Ca₃Pd₂Zn₂As₄ (space group P3̄m1, no. 164); r²SCAN; Drude plasma energy ħΩ_p: 3.58 eV; rms electron group velocity at E_F: 5.17 ×10⁵ m/s; ρ_0 × λ: 27.5 ×10⁻¹⁶ Ω m²; min. plasma freq.: 0.64 eV; largest intraband plasma frequency: 4.36 eV; product of bulk resistivity and mean free path (ρ_0λ) along the optimal axis: 18.6 ×10⁻¹⁶ Ω m²